First-principles data

* magnesium nitride in P6₃/mmc: LDA cell volume V (Z = 2) 124.1 Å³